Simulation summary

r2SCAN meta-GGA run on VMnAs [Amm2] finished: E_hull = 101 meV/atom, cohesive energy per atom = 3.98 eV/atom, N(EF) = 0.43 per eV per atom, bare Sommerfeld coefficient = 3.03 mJ/(mol K²), crystallographic density Dx = 7.12 g/cm3
r2SCAN+rVV10 run on TaNb₂Te₆ [C2/m] finished: E_hull = 28 meV/atom, cohesive energy per atom = 4.58 eV/atom, N(EF) = 0.50 per eV per atom, bare Sommerfeld coefficient = 10.71 mJ/(mol K²), crystallographic density Dx = 7.69 g/cm3, heat of formation with spin-orbit effects included = -0.479 eV/atom
r2SCAN meta-GGA run on LaMnCoC₂ [I4̄m2] finished: E_hull = 127 meV/atom, cohesive energy per atom = 5.59 eV/atom, N(EF) = 0.36 per eV per atom, bare Sommerfeld coefficient = 4.25 mJ/(mol K²), crystallographic density Dx = 7.32 g/cm3
r2SCAN meta-GGA run on Ti₂MoCo [Fm3̄m] finished: E_hull = 66 meV/atom, cohesive energy per atom = 5.13 eV/atom, N(EF) = 0.91 per eV per atom, bare Sommerfeld coefficient = 8.56 mJ/(mol K²), crystallographic density Dx = 7.34 g/cm3
r2SCAN meta-GGA run on La6Fe [Pnma] finished: E_hull = 102 meV/atom, cohesive energy per atom = 3.93 eV/atom, N(EF) = 0.95 per eV per atom, bare Sommerfeld coefficient = 15.61 mJ/(mol K²), crystallographic density Dx = 5.99 g/cm3
r2SCAN meta-GGA run on PaAs₂ [P4/nmm] finished: E_hull = 0.0 meV/atom, cohesive energy per atom = 5.10 eV/atom, N(EF) = 0.61 per eV per atom, bare Sommerfeld coefficient = 4.29 mJ/(mol K²), crystallographic density Dx = 9.65 g/cm3, heat of formation with spin-orbit effects included = -1.086 eV/atom
r2SCAN meta-GGA run on Ni₂Ga [P3̄m1] finished: E_hull = 26 meV/atom, cohesive energy per atom = 4.35 eV/atom, N(EF) = 0.46 per eV per atom, bare Sommerfeld coefficient = 3.27 mJ/(mol K²), crystallographic density Dx = 9.10 g/cm3
r2SCAN meta-GGA run on La₄GeSiN [Cmcm] finished: E_hull = 62 meV/atom, cohesive energy per atom = 5.11 eV/atom, N(EF) = 0.46 per eV per atom, bare Sommerfeld coefficient = 7.63 mJ/(mol K²), crystallographic density Dx = 5.75 g/cm3
r2SCAN meta-GGA run on PdGaGe [F4̄3m] finished: E_hull = 121 meV/atom, cohesive energy per atom = 3.92 eV/atom, N(EF) = 0.30 per eV per atom, bare Sommerfeld coefficient = 2.13 mJ/(mol K²), crystallographic density Dx = 7.83 g/cm3
r2SCAN meta-GGA run on V3Ir3Pt2 [Immm] finished: E_hull = 95 meV/atom, cohesive energy per atom = 6.36 eV/atom, N(EF) = 0.66 per eV per atom, bare Sommerfeld coefficient = 12.40 mJ/(mol K²), crystallographic density Dx = 16.64 g/cm3, heat of formation with spin-orbit effects included = -0.515 eV/atom
r2SCAN meta-GGA run on Mn₂MoGe [I4/mmm] finished: E_hull = 109 meV/atom, cohesive energy per atom = 4.04 eV/atom, N(EF) = 0.51 per eV per atom, bare Sommerfeld coefficient = 4.76 mJ/(mol K²), crystallographic density Dx = 8.11 g/cm3
r2SCAN meta-GGA run on CaMnNiP₂ [I4̄m2] finished: E_hull = 87 meV/atom, cohesive energy per atom = 4.22 eV/atom, N(EF) = 0.44 per eV per atom, bare Sommerfeld coefficient = 5.15 mJ/(mol K²), crystallographic density Dx = 4.70 g/cm3
r2SCAN meta-GGA run on La₃ScSi₂ [Immm] finished: E_hull = 73 meV/atom, cohesive energy per atom = 4.77 eV/atom, N(EF) = 0.74 per eV per atom, bare Sommerfeld coefficient = 10.38 mJ/(mol K²), crystallographic density Dx = 5.13 g/cm3
r2SCAN meta-GGA run on TaNb₂Ga [P4/mmm] finished: E_hull = 47 meV/atom, cohesive energy per atom = 6.15 eV/atom, N(EF) = 0.42 per eV per atom, bare Sommerfeld coefficient = 3.96 mJ/(mol K²), crystallographic density Dx = 10.55 g/cm3, heat of formation with spin-orbit effects included = -0.238 eV/atom
r2SCAN+U run on Cu6CoF12 [P-1] finished: E_hull = 63 meV/atom, N(EF) = 0.33 per eV per atom, bare Sommerfeld coefficient = 14.6 mJ/(mol K²), crystallographic density Dx = 5.01 g/cm3
r2SCAN meta-GGA run on TaNbMn₄ [P3̄m1] finished: E_hull = 0.0 meV/atom, cohesive energy per atom = 4.63 eV/atom, N(EF) = 0.75 per eV per atom, bare Sommerfeld coefficient = 10.62 mJ/(mol K²), crystallographic density Dx = 9.44 g/cm3, heat of formation with spin-orbit effects included = -0.078 eV/atom
r2SCAN meta-GGA run on La₃PdPt₂Sn₃ [P6̄2m] finished: E_hull = 0.0 meV/atom, cohesive energy per atom = 5.22 eV/atom, N(EF) = 0.34 per eV per atom, bare Sommerfeld coefficient = 7.20 mJ/(mol K²), crystallographic density Dx = 9.77 g/cm3, heat of formation with spin-orbit effects included = -1.095 eV/atom
r2SCAN meta-GGA run on ScHfIrGa [P4mm] finished: E_hull = 101 meV/atom, cohesive energy per atom = 5.87 eV/atom, N(EF) = 0.48 per eV per atom, bare Sommerfeld coefficient = 4.48 mJ/(mol K²), crystallographic density Dx = 11.33 g/cm3, heat of formation with spin-orbit effects included = -0.774 eV/atom
r2SCAN+rVV10 run on NpNTe [P4/nmm] finished: E_hull = 30 meV/atom, cohesive energy per atom = 5.42 eV/atom, N(EF) = 0.61 per eV per atom, bare Sommerfeld coefficient = 4.32 mJ/(mol K²), crystallographic density Dx = 10.73 g/cm3, heat of formation with spin-orbit effects included = -1.372 eV/atom
r2SCAN meta-GGA run on TiMo₃Mn₂B₄ [Amm2] finished: E_hull = 24 meV/atom, cohesive energy per atom = 5.85 eV/atom, N(EF) = 0.40 per eV per atom, bare Sommerfeld coefficient = 9.3 mJ/(mol K²), crystallographic density Dx = 7.62 g/cm3
r2SCAN meta-GGA run on La₂Pd₃ZnAl₄ [P4̄m2] finished: E_hull = 33 meV/atom, cohesive energy per atom = 4.38 eV/atom, N(EF) = 0.77 per eV per atom, bare Sommerfeld coefficient = 18.2 mJ/(mol K²), crystallographic density Dx = 6.45 g/cm3
r2SCAN meta-GGA run on BaZnF₅ [Immm] finished: E_hull = 113 meV/atom, cohesive energy per atom = 3.97 eV/atom, N(EF) = 0.32 per eV per atom, bare Sommerfeld coefficient = 5.32 mJ/(mol K²), crystallographic density Dx = 3.95 g/cm3
r2SCAN meta-GGA run on ScCo₂Sn₂ [Pmmn] finished: E_hull = 65 meV/atom, cohesive energy per atom = 4.23 eV/atom, N(EF) = 0.54 per eV per atom, bare Sommerfeld coefficient = 6.35 mJ/(mol K²), crystallographic density Dx = 7.55 g/cm3, heat of formation with spin-orbit effects included = -0.225 eV/atom
r2SCAN meta-GGA run on BaCo₂Si₂ [I4/mmm] finished: E_hull = 24 meV/atom, cohesive energy per atom = 4.57 eV/atom, N(EF) = 0.29 per eV per atom, bare Sommerfeld coefficient = 3.45 mJ/(mol K²), crystallographic density Dx = 5.54 g/cm3